Compound; Space group; Case; Method; Remark; Result
GaxRu1−xAs (x = 0.933); F-43m; random solid solution; HSE06; -; calculated band gap 0.8 eV
P42/mnm MoO2(001) on R-3m NaYS2(10-14); -; -; r2SCAN+rVV10; this method failed a lab check: work of separation; work of separation 0.89 J/m²